amorphous ZrSiHfOx (Zr:Si:Hf = 69:26:5) by r2SCAN+rVV10 (remark: a learned potential made the glass; this method failed its lab check; its conductivities tend to be low) -> thermal conductivity (Allen-Feldman, 600 K) 1.04 W m⁻¹ K⁻¹
amorphous Ge19Se55Te26 by r2SCAN+rVV10 (remark: a learned potential made the glass; this method failed its lab check; its conductivities tend to be low) -> thermal conductivity (Allen-Feldman, 600 K) 0.129 W m⁻¹ K⁻¹